r²SCAN gives Mn$_{4}$NbV in F$\bar{4}$3m a states at the Fermi level per eV per atom of its element (Nb 4d) of 0.66, a states at the Fermi level per eV per atom of its element (V 3d) of 0.90 and a states at the Fermi level per eV per atom of its element (Mn 3d) of 0.55. r²SCAN predicts that PdYb$_{3}$ in Pnma has a states at the Fermi level per eV per atom of its element (Yb 5d) of 0.40, a states at the Fermi level per eV per atom of its element (Yb 4f) of 0.66 and a states at the Fermi level per eV per atom of its element (Pd 4d) of 0.098. r²SCAN predicts that CuSn in Cmcm has a states at the Fermi level per eV per atom of its element (Cu 3d) of 0.081, a states at the Fermi level per eV per atom of its element (Sn 5s) of 0.085 and a states at the Fermi level per eV per atom of its element (Sn 5p) of 0.37. r²SCAN predicts that Ca$_{2}$CuGaRh in Imm2 has a states at the Fermi level per eV per atom of its element (Ca 3d) of 0.26, a states at the Fermi level per eV per atom of its element (Rh 4d) of 0.46, a states at the Fermi level per eV per atom of its element (Cu 3d) of 0.075, a states at the Fermi level per eV per atom of its element (Ga 4s) of 0.039 and a states at the Fermi level per eV per atom of its element (Ga 4p) of 0.74.